First-principles data

## MnBiSbTe₄ [#160]
PBE+D3(BJ) results
unit cell volume (hexagonal axes): 625.1 Å³
number of atoms in the cell: 21